Calculated properties

crystal  space group  system  theory  result  observed
FeCu4ZnAl2  P4/mmm  -  r2SCAN meta-GGA  volume-normalized absorption cross section of a small nanosphere in water (400–700 nm) 17 μm²/μm³; volume-normalized absorption cross section of a small nanosphere in water (700–1350 nm) 5.9 μm²/μm³  -
C14H19N3  P2_1  -  r2SCAN+rVV10  bulk modulus B 12 GPa  -
Y3InO  Pm-3m  (110) face, outermost layer a half-occupied layer of Y, subsurface YInO  r2SCAN meta-GGA  isotropic part of the surface stress tensor (positive for tension) 0.7 N/m  -
Mg3ZnO4  Pmm2  -  HSE06 hybrid DFT  calculated direct band gap 4.553 eV  -
UAsS  P4/nmm  -  r2SCAN meta-GGA  ΔH_f -1.48 eV atom⁻¹  -
TlPuCl4  C2/c  -  HSE06 hybrid DFT  calculated band-gap energy 3.43 eV  -
InSnF3  P2_1/m  -  r2SCAN+rVV10  electric field gradient (EFG) V_zz at indium nuclei 5.97 ×10²¹ V/m²; EFG asymmetry (In) 0.20; In quadrupolar coupling magnitude 112 MHz; highest-frequency In NQR line 18.5 MHz; electric field gradient (EFG) V_zz at tin nuclei -24.7 ×10²¹ V/m²; EFG asymmetry (Sn) 0.03  -
zircon-type HfSiO4  -  external pressure of 20 GPa  PBE0  calculated band-gap energy 8.51 eV  HfSiO4 (amorphous) at ambient pressure: band gap = 6.0 eV
BaSrAuGe2Si  Fmmm  -  r2SCAN meta-GGA  electric field gradient (EFG) V_zz at silicon nuclei 2.03 ×10²¹ V/m²  -
NaBe4Sb3  R-3m  -  MS1  ΔH_f 0.12 eV atom⁻¹  -
spodumene (LiAlSi2O6)  -  H interstitial (H_{i})  HSE06 hybrid DFT  trap level E_t − E_v (+1/-1) 4.91 eV; trap depth E_c − E_t (+1/-1) 2.63 eV  -
ordered CuNiAs0.5P0.5  P4mm  -  PET-OMat-S (machine-learned potential)  lowest ω_opt(Γ) (< 0 if imaginary) 73.59 cm^-1  -
ScNi5As  P4/mmm  -  r2SCAN meta-GGA  ρλ along the worst axis 34.8 ×10⁻¹⁶ Ω m²  -
Rh4Co  I4/m  (110) face, film 4.2 angstroms in thickness  HISS  average DOS within approximately ±0.2 eV of the Fermi level 0.269 states/eV per atom; spin polarisation in the vicinity of the Fermi level -13.81 %; highest spin moment of any atom 2.519 Bohr magnetons  -
ordered ZnTe0.5Se0.5  R3m  -  r2SCAN+rVV10  per-axis rms displacement of Zn atoms from equilibrium at 0 K 0.049 angstrom; per-axis rms displacement of Te atoms from equilibrium at 0 K 0.039 angstrom; per-axis rms displacement of Se atoms from equilibrium at 0 K 0.043 angstrom  -
InCl  Cmcm  -  r2SCAN + SOC  a-axis Seebeck coefficient α_a (undoped, T = 600 K) -8 uV/K; a-axis Seebeck coefficient α_a (undoped, T = 900 K) -34 uV/K; Seebeck coefficient S_b of the undoped material at 600 K -880 uV/K; Seebeck coefficient S_b of the undoped material at 900 K -691 uV/K; Seebeck coefficient S_c of the undoped material at 600 K 263 uV/K; Seebeck coefficient S_c of the undoped material at 900 K 156 uV/K  -